{"formula": "rhombohedral Rb2SnTeO6", "sg": "R3, rhombohedral", "xc": "DFT (PBEsol)", "lowest zone-center optical phonon frequency (negative if imaginary) [cm-1]": 93.44, "one-third of the trace of the high-frequency dielectric tensor": 3.322, "long-wavelength index of refraction (isotropic average)": 1.823, "birefringence n∥ − n⊥ relative to the optic axis": -0.166}
{"formula": "hexagonal Ti4InC2Bi", "sg": "P-6m2, hexagonal", "xc": "DFT (r2SCAN)", "average atomic basin volume of titanium from Bader analysis [Å³]": 10.2, "average atomic basin volume of indium from Bader analysis [Å³]": 26.9, "average atomic basin volume of carbon from Bader analysis [Å³]": 14.3, "average atomic basin volume of bismuth from Bader analysis [Å³]": 27.4}
{"formula": "Ca4GeP4", "sg": "P42/nmc", "xc": "r2SCAN + SOC", "remark": "The undoped crystal's own electrons and holes change the coefficient by 10 μV/K or more up to 10¹⁹ per cm³ at 600 K and up to 10²⁰ at 900 K, and the second set's often at heavier doping and lower temperature too. Those values, of which some even have their sign reversed, hang on the gap, and on giving electrons and holes the same relaxation time. r2SCAN usually makes a gap too narrow. HSE06 gives these bands a gap of 0.79 eV", "a-axis electrical conductivity per relaxation time σ/τ of the undoped material at 300 K [×10¹⁸ per Ω m s]": 0.00083, "a-axis electrical conductivity per relaxation time σ/τ of the undoped material at 600 K [×10¹⁸ per Ω m s]": 0.13, "a-axis electrical conductivity per relaxation time σ/τ of the undoped material at 900 K [×10¹⁸ per Ω m s]": 0.84, "c-axis electrical conductivity per relaxation time σ/τ of the undoped material at 300 K [×10¹⁸ per Ω m s]": 0.00035, "c-axis electrical conductivity per relaxation time σ/τ of the undoped material at 600 K [×10¹⁸ per Ω m s]": 0.056, "c-axis electrical conductivity per relaxation time σ/τ of the undoped material at 900 K [×10¹⁸ per Ω m s]": 0.41}
{"formula": "PdAuPtSn2", "sg": "P3m1", "xc": "BLYP", "N(E) within ~0.2 eV of EF [states/eV per atom]": 0.302}